According to r2SCAN, IrY₂Sb [Amm2] has an imaginary part of the interband dielectric function at 0.5 eV of 29, an imaginary part of the interband dielectric function at 0.75 eV of 32, an imaginary part of the interband dielectric function at 1 eV of 31, an imaginary part of the interband dielectric function at 1.25 eV of 22, an imaginary part of the interband dielectric function at 1.5 eV of 15 and an imaginary part of the interband dielectric function at 2 eV of 17.

According to r2SCAN, Ga₃Cu₄MgCa₂ [P4̄m2] has an imaginary part of the interband dielectric function at 0.5 eV of 110, an imaginary part of the interband dielectric function at 0.75 eV of 38, an imaginary part of the interband dielectric function at 1 eV of 24, an imaginary part of the interband dielectric function at 1.25 eV of 22, an imaginary part of the interband dielectric function at 1.5 eV of 22 and an imaginary part of the interband dielectric function at 2 eV of 9.4.

According to r2SCAN, InCoLa₃ [P6₃/mmc] has an imaginary part of the interband dielectric function at 0.5 eV of 49, an imaginary part of the interband dielectric function at 0.75 eV of 50, an imaginary part of the interband dielectric function at 1 eV of 41, an imaginary part of the interband dielectric function at 1.25 eV of 43, an imaginary part of the interband dielectric function at 1.5 eV of 32 and an imaginary part of the interband dielectric function at 2 eV of 18.

At the r2SCAN level, Cu₄Y [I4/mmm] shows an imaginary part of the interband dielectric function at 0.5 eV of 63, an imaginary part of the interband dielectric function at 0.75 eV of 30, an imaginary part of the interband dielectric function at 1 eV of 31, an imaginary part of the interband dielectric function at 1.25 eV of 34, an imaginary part of the interband dielectric function at 1.5 eV of 15 and an imaginary part of the interband dielectric function at 2 eV of 7.7.

According to r2SCAN, Sc2MgIr [P4/mmm] has an imaginary part of the interband dielectric function at 3 eV of 8.3 and an imaginary part of the interband dielectric function at 5 eV of 11.

According to r2SCAN, Au₅La₆Ge [Immm] has an imaginary part of the interband dielectric function at 0.5 eV of 94, an imaginary part of the interband dielectric function at 0.75 eV of 54, an imaginary part of the interband dielectric function at 1 eV of 33, an imaginary part of the interband dielectric function at 1.25 eV of 27, an imaginary part of the interband dielectric function at 1.5 eV of 23 and an imaginary part of the interband dielectric function at 2 eV of 13.

At the r2SCAN level, Cu₄RhY [F4̄3m] shows an imaginary part of the interband dielectric function at 3 eV of 9.6 and an imaginary part of the interband dielectric function at 5 eV of 7.7.

At the r2SCAN level, Al₂Ni₇Y₃ [R3̄m] shows an imaginary part of the interband dielectric function at 0.5 eV of 76, an imaginary part of the interband dielectric function at 0.75 eV of 67, an imaginary part of the interband dielectric function at 1 eV of 38, an imaginary part of the interband dielectric function at 1.25 eV of 29, an imaginary part of the interband dielectric function at 1.5 eV of 28 and an imaginary part of the interband dielectric function at 2 eV of 17.

At the r2SCAN level, CuPt₂Ca₂ [Immm] shows an imaginary part of the interband dielectric function at 3 eV of 9.3 and an imaginary part of the interband dielectric function at 5 eV of 6.9.

According to r2SCAN, AuMoTiHf [P4mm] has an imaginary part of the interband dielectric function at 3 eV of 19 and an imaginary part of the interband dielectric function at 5 eV of 8.9.

At the r2SCAN level, Zn₂Lu [Imma] shows an imaginary part of the interband dielectric function at 0.5 eV of 51, an imaginary part of the interband dielectric function at 0.75 eV of 68, an imaginary part of the interband dielectric function at 1 eV of 48, an imaginary part of the interband dielectric function at 1.25 eV of 26, an imaginary part of the interband dielectric function at 1.5 eV of 18 and an imaginary part of the interband dielectric function at 2 eV of 12.

According to r2SCAN, Au₆GeBi₂ [P3̄m1] has an imaginary part of the interband dielectric function at 3 eV of 13 and an imaginary part of the interband dielectric function at 5 eV of 6.1.

At the r2SCAN level, YCuGa3 [I4mm] shows an imaginary part of the interband dielectric function at 0.5 eV of 33, an imaginary part of the interband dielectric function at 0.75 eV of 41, an imaginary part of the interband dielectric function at 1 eV of 45, an imaginary part of the interband dielectric function at 1.25 eV of 28, an imaginary part of the interband dielectric function at 1.5 eV of 29 and an imaginary part of the interband dielectric function at 2 eV of 37.

According to r2SCAN, Au₂LaGe₂ [P4/nmm] has an imaginary part of the interband dielectric function at 0.5 eV of 68, an imaginary part of the interband dielectric function at 0.75 eV of 43, an imaginary part of the interband dielectric function at 1 eV of 32, an imaginary part of the interband dielectric function at 1.25 eV of 20, an imaginary part of the interband dielectric function at 1.5 eV of 16 and an imaginary part of the interband dielectric function at 2 eV of 22.

At the r2SCAN level, PdBaGe₃ [Cmcm] shows an imaginary part of the interband dielectric function at 0.5 eV of 69, an imaginary part of the interband dielectric function at 0.75 eV of 45, an imaginary part of the interband dielectric function at 1 eV of 30, an imaginary part of the interband dielectric function at 1.25 eV of 24, an imaginary part of the interband dielectric function at 1.5 eV of 17 and an imaginary part of the interband dielectric function at 2 eV of 14.

According to r2SCAN, GaCrTiC [P6̄m2] has an imaginary part of the interband dielectric function at 0.5 eV of 21, an imaginary part of the interband dielectric function at 0.75 eV of 27, an imaginary part of the interband dielectric function at 1 eV of 35, an imaginary part of the interband dielectric function at 1.25 eV of 27, an imaginary part of the interband dielectric function at 1.5 eV of 22 and an imaginary part of the interband dielectric function at 2 eV of 23.